Calculated properties

Crystal, Symmetry, Functional, States at the Fermi level [per eV per atom]
CaCrRhP2, "I-4m2, no. 119", r2SCAN, 0.40
Zr2TiInN, "P4/mmm, no. 123", r2SCAN, 0.35